| Formula | Space group | Method | Result |
|---|---|---|---|
| NbMo | Cmmm, No. 65 | r²SCAN | unit cell volume 66.64 Å³; number of atoms in the cell 4; volume per atom 16.66 Å³ |
| KHg2AlS4 | I222, No. 23 | SevenNet-l3i5 (machine-learned potential) | unit cell volume 446.8 Å³; number of atoms in the cell 16 |
| Ru2PtCuAl4 | C222, No. 21 | HSE12s | unit cell volume 216.3 Å³; number of formula units Z 2 |
| WMoPAs3 | Cm, No. 8 | PET-OMat-S (machine-learned potential) | unit cell volume 198.9 Å³; number of formula units Z 2 |